r²SCAN with HSE06 band edges run on trigonal Zn2SeS [P3m1, no. 156], S-on-Se antisite defect (S_Se), growth conditions most conducive to defect formation finished: formation energy in the 0 charge state with the Fermi level at the valence band maximum = -0.05 eV
r²SCAN with HSE06 band edges run on monoclinic Pr2(HPO3)3·H2O [P21/c, no. 14], Cl replacing O (Cl_O), Wyckoff position 4e at (0.34, 0.12, 0.8), chemical potentials fixed by the host's decomposition products finished: formation energy in the +1 charge state with the Fermi level at the valence band maximum = -2.67 eV, formation energy in the 0 charge state with the Fermi level at the valence band maximum = 3.03 eV, formation energy in the -1 charge state with the Fermi level at the valence band maximum = 6.74 eV
r²SCAN with HSE06 band edges run on rhombohedral MgS [R3m, no. 160], Fe replacing Mg (Fe_Mg), 3a site (0, 0, 0), most favorable growth conditions for the defect finished: formation energy in the +1 charge state with the Fermi level at the valence band maximum = -1.39 eV, formation energy in the 0 charge state with the Fermi level at the valence band maximum = 0.41 eV, formation energy in the -1 charge state with the Fermi level at the valence band maximum = 4.46 eV
r²SCAN with HSE06 band edges run on monoclinic Ga2O3, Cr at an interstitial site (Cr_i), growth conditions most conducive to defect formation (remark: further charges may be stable) finished: formation energy in the +6 charge state with the Fermi level at the valence band maximum = -6.26 eV, formation energy in the +5 charge state with the Fermi level at the valence band maximum = -6.35 eV, formation energy in the +4 charge state with the Fermi level at the valence band maximum = -6.76 eV, formation energy in the +3 charge state with the Fermi level at the valence band maximum = -5.80 eV, formation energy in the +2 charge state with the Fermi level at the valence band maximum = -1.88 eV
r²SCAN with HSE06 band edges run on spinel Y2MgS4 [Fd-3m], Zr on Y's site, in the growth that favours it most (remark: further charges may be stable) finished: formation energy in the +1 charge state with the Fermi level at the valence band maximum = -2.00 eV, formation energy in the 0 charge state with the Fermi level at the valence band maximum = 0.22 eV, formation energy in the -1 charge state with the Fermi level at the valence band maximum = 3.61 eV
r²SCAN with HSE06 band edges run on Sc2Se2S [C2/m], N on S's site, in the growth that favours it most finished: formation energy in the +1 charge state with the Fermi level at the valence band maximum = 2.27 eV, formation energy in the 0 charge state with the Fermi level at the valence band maximum = 2.04 eV, formation energy in the -1 charge state with the Fermi level at the valence band maximum = 2.05 eV
r²SCAN+rVV10 with HSE06 band edges run on beta-InSe [P63/mmc, no. 194], In vacancy defect (Vac_In), growth conditions most conducive to defect formation finished: formation energy in the +1 charge state with the Fermi level at the valence band maximum = 2.96 eV, formation energy in the 0 charge state with the Fermi level at the valence band maximum = 2.34 eV, formation energy in the -1 charge state with the Fermi level at the valence band maximum = 2.38 eV
r²SCAN with HSE06 band edges run on monoclinic Ga2CaO4, Ca-on-Ga antisite defect (Ca_Ga), 4e (0.3, 0.1, 0.89), under optimal growth conditions for forming this defect (remark: further charges may be stable) finished: formation energy in the +1 charge state with the Fermi level at the valence band maximum = 1.73 eV, formation energy in the 0 charge state with the Fermi level at the valence band maximum = 3.21 eV, formation energy in the -1 charge state with the Fermi level at the valence band maximum = 4.57 eV